| Crystal | Symmetry | Case | Method | Remark | Result |
|---|---|---|---|---|---|
| Ti2Ir2Sn | P4/mbm | - | DFT (r2SCAN) | - | C<sub>abs</sub>/V of a small sphere in water (400–700 nm) 8.6 μm²/μm³; C<sub>abs</sub>/V of a small sphere in water (700–1350 nm) 3.2 μm²/μm³ |
| Fe<sub>3</sub>NiO<sub>6</sub> | P2<sub>1</sub>, monoclinic | - | r²SCAN+U | - | bulk elastic modulus 200 GPa |
| C<sub>3</sub>H<sub>5</sub>N<sub>5</sub>O<sub>3</sub>Zn | Cc, monoclinic | - | r²SCAN+rVV10 | - | nearest-neighbour bond length d(N–H) 1.02 Å; nearest-neighbour bond length d(C–O) 1.23 Å; nearest-neighbour bond length d(C–N) 1.36 Å; nearest-neighbour bond length d(Zn–N) 1.97 Å |
| LuTaO4 | I41/a | - | DFT (r2SCAN) | elastically unstable | elastic stiffness constant C<sub>11</sub> 290 GPa; elastic stiffness constant C<sub>12</sub> 142 GPa; elastic stiffness constant C<sub>13</sub> 74.1 GPa; elastic stiffness constant C<sub>33</sub> 242 GPa; elastic stiffness constant C<sub>44</sub> 32.8 GPa; elastic stiffness constant C<sub>66</sub> -30.8 GPa |
| Cs4Au2AsP | Amm2 | -2.4% uniaxial strain along [100], other dimensions held | GLLB-SC | - | effective mass of electrons 0.46 m_e |
| Zn<sub>2</sub>CuLa | Cmcm, orthorhombic | - | DFT (r2SCAN) | - | ε<sub>2</sub>^inter(3 eV) 12; ε<sub>2</sub>^inter(5 eV) 7.0 |
| MgRa<sub>2</sub>As<sub>2</sub> | Ibam, orthorhombic | - | r²SCAN+rVV10 | - | V<sub>zz</sub>(As) 2.19 ×10²¹ V/m²; As quadrupolar asymmetry parameter η<sub>Q</sub> 0.88; magnitude of the As quadrupole coupling constant 16.5 MHz; highest As NQR frequency 9.24 MHz |
| Mg<sub>2</sub>AsN<sub>3</sub> | Cmc2<sub>1</sub>, orthorhombic | - | GW (G0W0 from r²SCAN) | - | calculated smallest direct gap 4.76 eV; Z factor at the valence band edge 0.78; spectral weight of the quasiparticle peak at the CBM 0.82; calculated E<sub>g</sub> (with SOC) 4.66 eV; calculated smallest direct gap including spin–orbit coupling (SOC) 4.76 eV |
| Al<sub>3</sub>Zn<sub>5</sub>Ba<sub>2</sub> | P-4m2, tetragonal | - | DFT (r2SCAN) | - | ε<sub>2</sub>^inter(0.5 eV) 78; ε<sub>2</sub>^inter(0.75 eV) 41; ε<sub>2</sub>^inter(1 eV) 27; ε<sub>2</sub>^inter(1.25 eV) 22; ε<sub>2</sub>^inter(1.5 eV) 22; ε<sub>2</sub>^inter(2 eV) 22 |
| TaHf<sub>3</sub>N | Pm-3m, cubic | - | SevenNet-0 (machine-learned potential) | - | lowest zone-centre optic mode frequency (negative when imaginary) 57.15 1/cm |
| TcTiO<sub>4</sub> | P2<sub>1</sub>2<sub>1</sub>2, orthorhombic | - | r²SCAN+U | - | shear modulus of elasticity 101 GPa; E 266 GPa |
| ScPtAlSi | Cmc21 | - | DFT (r2SCAN) | - | Fermi-level DOS including spin-orbit effects 0.25 per eV per atom; cohesive energy per atom with spin-orbit coupling (SOC) 5.32 eV/atom |